Simulation summary

We ran r2SCAN meta-GGA on AuSn₄ with Pd substituted for 2 of the 4 Au atoms and found that its volumetric change from elements to compound is -2.05 %, its formation enthalpy is -0.1646 eV/atom and its E_hull (compound itself excluded from the hull) is 0.0126 eV/atom.

When Au3In with Ni on 5 of 18 Au sites is calculated with r2SCAN meta-GGA, the volumetric change from elements to compound is -7.87 %, the formation enthalpy is -0.0931 eV/atom and the E_hull (compound itself excluded from the hull) is 0.0471 eV/atom.

When co-substituted Ni₂In (Cu on 6/16 Ni sites, Bi on 2/8 In sites) is calculated with r2SCAN meta-GGA (remark: it fails the test of stability), the volumetric change from elements to compound is -14.72 %, the formation enthalpy is 0.0403 eV/atom and the E_hull (compound itself excluded from the hull) is 0.1515 eV/atom.

We ran r2SCAN meta-GGA on AuSn4 with Pt on 1 of 4 Au sites and In on 6 of 16 Sn sites and found that its volumetric change from elements to compound is -1.32 %, its formation enthalpy is -0.1730 eV/atom and its E_hull (compound itself excluded from the hull) is 0.0478 eV/atom.

We ran r2SCAN meta-GGA on the compound Ni₃In and found that its volumetric change from elements to compound is -12.4 %, its formation enthalpy is -22.24 kJ/mol, its E_hull (compound itself excluded from the hull) is 20.8 kJ/mol, its Young's modulus E is 171 GPa, its bulk modulus is 167 GPa and its isotropic shear modulus G is 64 GPa.

We ran r2SCAN meta-GGA on Cu₃Sn with Au substituted for 6 of the 30 Cu atoms and found that its volumetric change from elements to compound is -7.69 %, its formation enthalpy is -0.01024 eV/atom and its E_hull (compound itself excluded from the hull) is 0.060 eV/atom.

We ran r2SCAN meta-GGA on the compound Ag₃In and found that its volumetric change from elements to compound is -6.12 %, its formation enthalpy is -15.88 kJ/mol, its E_hull (compound itself excluded from the hull) is 1.72 kJ/mol, its Young's modulus E is 61.1 GPa, its bulk modulus is 91 GPa and its isotropic shear modulus G is 22 GPa.

When Cu₆Sn₅ with Ga substituted for 2 of the 10 Sn atoms is calculated with r2SCAN meta-GGA, the volumetric change from elements to compound is -5.70 %, the formation enthalpy is -0.0444 eV/atom and the E_hull (compound itself excluded from the hull) is 0.026 eV/atom.